Computed values

GePt₆Si [I-42m, tetragonal]; MACE-MPA-0 (machine-learned potential); cell volume 244.0 Å³; number of formula units Z 2; volume per atom 15.25 Å³
rhombohedral indium zinc sulfide; optB86b-vdW; cell volume (hexagonal axes, Z = 3) 483.4 Å³
BaLi₂S₂ [P-3m1, trigonal]; PBE+D3(BJ); cell volume (Z = 1) 111.4 Å³; volume per atom 22.28 Å³
VNbCO [R3m]; DFT-PBE; cell volume (hexagonal axes) 126.8 Å³; number of atoms in the cell 12; volume per atom 10.57 Å³
LuSc2InN4 [I4/mmm]; DFT-PBEsol; cell volume 193.3 Å³; number of atoms in the cell 16
GaNpRh₂Si [P4/nmm, tetragonal]; DFT (r2SCAN); cell volume 173.1 Å³; number of atoms in the cell 10
InYAl2N4 [Cm]; AM05; cell volume (16 atoms) 215.0 Å³
Pt5Cu [P4/mmm]; DFT (r2SCAN); cell volume (6 atoms) 88.11 Å³
BaYSb [P4/nmm]; WC; cell volume 209.3 Å³; number of atoms in the cell 6
FrWCl6 [C2/c]; r2SCAN+U+rVV10; cell volume 918.1 Å³; number of formula units Z 4; volume per atom 28.69 Å³
PbS₂Zn [R-3m, rhombohedral]; DFT-PBEsol; cell volume (hexagonal axes) 243.9 Å³; number of atoms in the cell 12
CHf₈N [Fm-3m, cubic]; SevenNet-l3i5 (machine-learned potential); cell volume 744.6 Å³; number of formula units Z 4